Task: estimate the r²SCAN result for LaMg4Zn2 (Cmmm).
Answer: hull distance 3 meV per atom, cohesive energy of the solid 2.16 eV per atom, DOS at the Fermi level 0.55 per eV per atom, bare linear specific-heat coefficient γb 9.10 mJ/(mol K²) and theoretical density 3.83 g cm⁻³